formula; space group; theory; remark; magnetic moment per atom [μB per atom]
Mn2PdTe4; C2/m; r2SCAN; -; 0.00
Al2Co3Sc; P-3m1; r2SCAN; -; 0.00
zinc-blende mercury telluride; -; HSE06+D3; -; 0.00
O5Rb3Ru; P3121; r2SCAN; -; 0.04
LaNi9Zn2; P4/mbm; r2SCAN; -; 0.38
Co3IrPt4; Pmma; r2SCAN; -; 1.01
silicon diiodide; Pnma; r2SCAN+rVV10; -; 0.00
CoCuIn4Sc2; Amm2; r2SCAN; -; 0.00
RuS4Zn; P21/c; HSE06; -; 0.00
Ba2Ga2Sn; C2/m; r2SCAN; -; 0.00
TiAu2; I4/mmm; r2SCAN+D4; in its own antiferromagnetic order; 0.00
AgAl2B3Fe3; Cmcm; PBEsol; the magnetic order is undecided; 0.37
CrMo2Nb; F-43m; r2SCAN; -; 0.15
IrPt2; P4/nmm; r2SCAN+rVV10; -; 0.00
Ge2NaO6V; C2/c; r2SCAN+U; -; 0.00
Ga4Mn; Im-3m; LDA; in its own antiferromagnetic order; 0.00